DFT results

| formula | symmetry | case | method | remark | result |
|---|---|---|---|---|---|
| RbAg2F3 | Immm | - | GGA-PBEsol | - | density 5.829 g/cm³; mean distance to the nearest neighbour 2.407 Å; lattice constant a 3.444 Å; lattice constant b 4.714 Å; lattice constant c 12.57 Å; mean distance from the Ag site to its 5 nearest neighbours 2.385 Å |
| sodium vanadium chloride NaV$_3$Cl$_8$ | R-3m | - | r2SCAN+U+rVV10 | - | mean Bader basin volume (Na) 8.0 Å³; mean Bader basin volume (V) 10.7 Å³; mean Bader basin volume (Cl) 28.2 Å³ |
| Ag$_4$Cl$_3$Br | I-42m | +0.75% axial strain in the [001] direction | GGA-PBEsol | doubtful | mean electronic relative permittivity 4.417; long-wavelength refractive index (mean over directions) 2.102 |
| RuTi deposited on silica | - | - | r2SCAN with HSE06 band edges | a learned potential made the glass; doubtful | hole barrier 5.29 eV |
| Sc$_4$RhAu$_2$Ga intermetallic | R-3m | under 6 GPa | vdW-DF3-opt1 | - | density of states within about 0.2 eV of the Fermi level 0.649 states/eV per atom |
| roquesite (copper indium sulfide) | - | chromium dopant on an indium site (Cr$_{\mathrm{In}}$), 1 out of 8 | N12 | - | net spin moment of the cell 2.998 μB; largest spin moment on one atom 2.926 μB |
| PtGeBi | P213 | - | r2SCAN meta-GGA | - | mean Bader basin volume (Pt) 23.2 Å³; mean Bader basin volume (Ge) 17.5 Å³; mean Bader basin volume (Bi) 24.8 Å³ |
| lithium tantalum oxide Li$_7$TaO$_6$ | R3 | - | a fit to the RPA's screening (on r2SCAN's bands) | - | inverse range of the screening 1.36 Å⁻¹ |
| HfNbMo$_2$ intermetallic | Fm-3m | - | r2SCAN meta-GGA | - | mean Bader charge (Hf) 1.07 e; mean Bader charge (Nb) 0.52 e; mean Bader charge (Mo) -0.79 e |
| Li2CdZrF8 | I-4 | - | r2SCAN with spin–orbit coupling | - | r2SCAN gap with the coupling 6.68 eV |
| Ba8Ag2Al | Cm | - | r2SCAN meta-GGA | - | site moments (Al) -0.13 μB |
| zinc beryllium sulfide Zn$_4$BeS$_5$ | I-4m2 | - | r2SCAN meta-GGA | - | largest shear thickness coupling k2 0.1 %; largest clamped film e31f 0.09 C/m²; largest harvesting figure 0.1 GPa |